Ga₂InZnBa (space group Imm2, #44) by r²SCAN => absolute value of the nuclear quadrupole coupling constant of zinc 4.60 MHz, highest-frequency Zn NQR line 1.25 MHz, In-site Vzz -11.5 ×10²¹ V/m², asymmetry parameter η of the In EFG tensor 0.02, absolute value of the nuclear quadrupole coupling constant of indium 214 MHz, highest-frequency In NQR line 35.7 MHz
C₂₈H₃₀MnN₄O₈ (space group P-1, #2) by HSE => calculated minimum direct band gap 2.82 eV